DFT results

## Ti2VCN2 [Imm2]
PBE results
conventional cell volume: 113.4 Å³
number of atoms in the cell: 12

## Nb3Ge2 [P4/mbm]
r2SCAN results
conventional cell volume (10 atoms): 167.3 Å³